formula; space group; method; remark; result
Ba2Mg2P3; C2/m; HSE06 + spin-orbit coupling; -; "electrical conductivity per relaxation time σ/τ of the undoped material in its most conductive direction at 600 K 0.0021 ×10¹⁸ per Ω m s; electrical conductivity per relaxation time σ/τ of the undoped material in its most conductive direction at 900 K 0.071 ×10¹⁸ per Ω m s; relaxation-time-normalized conductivity at 600 K (undoped, second-highest principal value) 0.00047 ×10¹⁸ per Ω m s; relaxation-time-normalized conductivity at 900 K (undoped, second-highest principal value) 0.014 ×10¹⁸ per Ω m s; lowest principal conductivity over scattering time at 600 K without doping 0.00019 ×10¹⁸ per Ω m s; lowest principal conductivity over scattering time at 900 K without doping 0.0055 ×10¹⁸ per Ω m s"
Ba3Ir(CN)3; P63/m; r2SCAN + spin-orbit coupling; The undoped crystal's own electrons and holes change the coefficient by 10 μV/K or more up to 10¹⁸ per cm³ at 600 K and up to 10¹⁹ at 900 K, and the second set's often at heavier doping and lower temperature too. Those values, of which some even have their sign reversed, hang on the gap, and on giving electrons and holes the same relaxation time. r2SCAN usually makes a gap too narrow. HSE06 gives these bands a gap of 1.15 eV; "σ/τ (undoped, 600 K) 0.012 ×10¹⁸ per Ω m s; σ/τ (undoped, 900 K) 0.18 ×10¹⁸ per Ω m s"
WNiP2; P63/mmc; HSE06 + spin-orbit coupling; -; "σ_a/τ (undoped, 300 K) 210 ×10¹⁸ per Ω m s; σ_a/τ (undoped, 600 K) 210 ×10¹⁸ per Ω m s; σ_a/τ (undoped, 900 K) 210 ×10¹⁸ per Ω m s; intrinsic c-axis conductivity normalised by the relaxation time τ at 300 K 250 ×10¹⁸ per Ω m s; intrinsic c-axis conductivity normalised by the relaxation time τ at 600 K 250 ×10¹⁸ per Ω m s; intrinsic c-axis conductivity normalised by the relaxation time τ at 900 K 250 ×10¹⁸ per Ω m s"
Ta2PdS6; C2/m; HSE06 + spin-orbit coupling; -; "σ/τ (undoped, 300 K) 0.016 ×10¹⁸ per Ω m s; σ/τ (undoped, 600 K) 0.80 ×10¹⁸ per Ω m s; σ/τ (undoped, 900 K) 3.5 ×10¹⁸ per Ω m s"
Na2PtC2; P-3m1; HSE06 + spin-orbit coupling; -; "σ/τ (undoped, 300 K) 2.9e-05 ×10¹⁸ per Ω m s; σ/τ (undoped, 600 K) 0.037 ×10¹⁸ per Ω m s; σ/τ (undoped, 900 K) 0.51 ×10¹⁸ per Ω m s"
Cd5SeS4; R3m; r2SCAN + spin-orbit coupling; -; "σ_a/τ (undoped, 600 K) 7.4e-05 ×10¹⁸ per Ω m s; σ_a/τ (undoped, 900 K) 0.0047 ×10¹⁸ per Ω m s; intrinsic c-axis conductivity normalised by the relaxation time τ at 600 K 5.8e-05 ×10¹⁸ per Ω m s; intrinsic c-axis conductivity normalised by the relaxation time τ at 900 K 0.0038 ×10¹⁸ per Ω m s"
Ba4BiPO; I4mm; HSE06 + spin-orbit coupling; -; "σ/τ (undoped, 600 K) 0.0036 ×10¹⁸ per Ω m s; σ/τ (undoped, 900 K) 0.058 ×10¹⁸ per Ω m s"
CaSn4Te5; Immm; r2SCAN + spin-orbit coupling; The undoped crystal's own electrons and holes change the coefficient by 10 μV/K or more up to 10¹⁸ per cm³ at 600 K and up to 10¹⁹ at 900 K, and the second set's often at heavier doping and lower temperature too. Those values hang on the gap, and on giving electrons and holes the same relaxation time. r2SCAN usually makes a gap too narrow. HSE06 gives these bands a gap of 0.40 eV; "σ/τ (undoped, 300 K) 0.0054 ×10¹⁸ per Ω m s; σ/τ (undoped, 600 K) 0.24 ×10¹⁸ per Ω m s; σ/τ (undoped, 900 K) 1.3 ×10¹⁸ per Ω m s"